Simulation summary

Al2AsSb (P-4m2) was studied in GAM (remark: without LO-TO splitting), where its highest zone-center phonon equals 343 cm-1.
Within PET-MAD-S 1.6 (machine-learned potential), TiSi3C4 (P3m1) is found to have a shear modulus (Hill average) of 131.2 GPa, a Young's modulus (Hill average) of 321.8 GPa, an elastic constant C11 of 422.9 GPa, an elastic constant C12 of 106.3 GPa, an elastic constant C13 of 62.27 GPa and an elastic constant C33 of 454.6 GPa.